Computed values

Formula & Space group & Case & Method & Remark & CBM effective mass [m₀] & experiment \\
\hline
Ca2ZnP2 & I4/mmm & - & PBEsol & doubtful: the gap is so narrow that the bands may be inverted & 0.46 & - \\
antifluorite Rb₂Se & - & +2.4% (001) biaxial strain, out-of-plane dimension fixed & GLLB-SC & - & 0.41 & - \\
monoclinic ZrSe₃ & P2₁/m & - & r²SCAN+rVV10 & - & 0.40 & - \\
rhombohedral NaPCO & R3m & - & LDA & - & 1.34 & - \\
SnOS & P213 & - & mBJ & - & 0.13 & - \\
orthorhombic NaP & P2₁2₁2₁ & - & r2SCAN & - & 0.50 & - \\
trigonal Mg₂CaSb₂ & P3̄m1 & - & LDA & - & 0.29 & - \\
monoclinic ordered Ge₀.₂₅Si₀.₇₅O₂ & C2/m & (100) biaxial strain, ε = +2% & PBEsol & - & 0.41 & - \\
zinc-blende InP & - & pressure: 1.5 GPa & PW91 & - & 0.06 & InP (cubic, F-43m) at ambient pressure: electron mass 0.0795 m_e (Gamma valley, low temperature) \\
ZnO & F-43m & at 6 GPa & PBE & - & 0.14 & ZnO (P63mc) at ambient pressure: electron mass 0.27 m_e (mean value) \\
rhombohedral ordered In₀.₅Al₀.₅N & R3m & - & r²SCAN+rVV10 & - & 0.16 & - \\
tetragonal Sn₃Pb₂BaO₉ & P4/mmm & (001) biaxial strain, ε = +1% & PBE & - & 0.19 & - \\